4Ha-NbSe<sub>2</sub>
functional: r2SCAN+rVV10
remark: the magnetic order is undecided
largest atom-resolved magnetic moment: 0.55 Bohr magnetons
magnetic polarization J: 0.15 T
magnitude of the spin polarization at the Fermi level: 64 %
energy advantage of parallel spin alignment over the best alternative arrangement: 1 meV per magnetic atom